Tl3InF6 [Fm-3m] by DFT-r2SCAN -> volume of the unit cell 805.2 Å³, number of atoms in the cell 40
wurtzite indium(III) nitride [P63mc] by DFT-PBE -> volume of the unit cell (4 atoms) 65.91 Å³
YSb3 [Pm-3m] by DFT-r2SCAN -> unit cell volume (Z = 1) 107.8 Å³
NbWPt2 [Pmmm] by SevenNet-0 (machine-learned potential) -> unit cell volume (Z = 1) 63.62 Å³
Ti3Ni2IrAl3 [P-62m] by DFT-r2SCAN -> unit cell volume (Z = 1) 129.0 Å³
Li4CuNBr2 [Immm] by HISS -> unit cell volume (Z = 2) 273.3 Å³
scandium diboride [Cmcm] by DFT-PBEsol -> conventional cell volume 137.3 Å³, number of formula units Z 4
titania [P6222] by GFN1-xTB (tight binding) -> unit cell volume (9 atoms) 153.2 Å³